Crystal & Symmetry & Theory & Hull distance [meV atom⁻¹] & E$_{coh}$ per atom [eV per atom] & Crystallographic density D$_x$ [g/cm3] & Total magnetic moment [μB per formula unit] & Formation energy E$_f$ calculated with spin–orbit coupling (SOC) [eV per atom] \\
\hline
hexagonal CmHBr$_2$ & P6$_3$/mmc & r2SCAN+rVV10 & 0.0 & 4.02 & 7.31 & 0.00 & -1.645 \\